First-principles data

| Formula | Space group | System | Theory | Remark | Result |
|---|---|---|---|---|---|
| hexagonal Al₉Ru₂Sr | P6/mmm | - | r2SCAN | - | reflectance (λ = 450 nm) 56 %; reflectance (λ = 550 nm) 52 %; reflectance (λ = 633 nm) 46 %; reflectance (λ = 650 nm) 44 % |
| rhombohedral Zn₂BiKCl₈ | R3̄ | - | r2SCAN+rVV10 shifted to the HSE06 gap | - | refractive index perpendicular to the c axis at 589 nm 1.92; real part of the refractive index for E ∥ c at 589 nm 1.94 |
| monoclinic Ga₃InSr₂ | Cm | - | r2SCAN | - | elastic modulus c44 37.0 GPa; elastic modulus c55 25.9 GPa; elastic modulus c66 37.5 GPa; elastic modulus c15 -5.1 GPa; elastic modulus c25 5.7 GPa; elastic modulus c35 -0.8 GPa |
| SrCd2As2 | P-3m1 | +1.6% uniaxial strain along [0001] | PBEsol | - | lowest zone-center optical phonon frequency (negative if imaginary) 60.33 cm-1 |
| tetragonal WTiCrO₆ (110) surface | P4₂nm | terminated by O (out of 3 O) over 2 O (out of 3 O) and Cr₂Ti₂W₂O₆ | r2SCAN+U | - | surface relaxation Δz of the outer O atoms (relative to the slab center, outward positive) 0.17 Å |
| La5CoBi2 | Pbam | - | r2SCAN+rVV10 | - | elastic modulus c44 39.1 GPa; elastic modulus c55 28.0 GPa; elastic modulus c66 27.3 GPa |
| Sr₂Ta₂O₇ (010) on a CaMg₂Bi₂ (0001) substrate | - | - | r2SCAN+rVV10 | - | work per unit area to separate the interface into two free surfaces 0.97 J/m2; shortest distance across the interface 2.02 Å |
| orthorhombic Pt₃Fe₃NbTi | Pmmm | (2+2) SL | r2SCAN | doubtful | magnetic moment 0.6 μB per atom |
| orthorhombic Li₃TaO₄ (lithium orthotantalate) | Pmn2₁ | - | r2SCAN | signs depend on the cell's orientation | piezoelectric charge constant (d15) -3.2 pC/N; piezoelectric charge constant (d24) -4.1 pC/N; piezoelectric charge constant (d31) -15.0 pC/N; piezoelectric charge constant (d32) -14.7 pC/N; piezoelectric charge constant (d33) 43.9 pC/N |
| Ag4Bi2O5 | Pnna | (100) surface, ending in O over Ag, from the bulk band edges | r2SCAN | - | surface electron affinity χ 4.2 eV |
| hexagonal Ta₂Zr | P6₃/mmc | - | HSE06 | doubtful: it includes the strain energy of another functional's geometry | E_f 0.1 eV per atom |
| RbKNa2SeS | Imm2 | - | SevenNet-0 (machine-learned potential) | - | bulk modulus K 19 GPa |
| trigonal ZnB₂C₈N₈ (zinc tetracyanoborate) | P3̄m1 | - | r2SCAN+rVV10 | - | vibrational free energy at 50 K 119 meV atom⁻¹; vibrational free energy at 100 K 117 meV atom⁻¹; vibrational free energy at 200 K 107 meV atom⁻¹; vibrational free energy at 298 K 90 meV atom⁻¹; vibrational free energy at 600 K 9 meV atom⁻¹; vibrational free energy at 1000 K -147 meV atom⁻¹ |
| tetragonal ThCs₂IBr₅ | I4mm | - | r2SCAN+rVV10 | - | E_f -2.0 eV per atom |
| orthorhombic PtRhCa₂P₂ | Pmc2₁ | - | r2SCAN | - | shear elastic modulus 43.0 GPa; modulus of elasticity in tension 113 GPa; ν 0.31; D_calc 6.25 g/cm^3; K 92.6 GPa; universal anisotropy index (5G_V/GR + KV/KR − 6) 0.66 |
| rhombohedral CuAsS₂ | R3̄ | - | r2SCAN | - | EFG tensor eigenvalue Vzz for Cu 10.2 ×10²¹ V/m²; asymmetry parameter of the electric field gradient at Cu 0.11; magnitude of the Cu quadrupole coupling constant 54.4 MHz; highest nuclear quadrupole resonance frequency of copper 27.2 MHz; EFG tensor eigenvalue Vzz for As -19.1 ×10²¹ V/m²; asymmetry parameter of the electric field gradient at As 0.36 |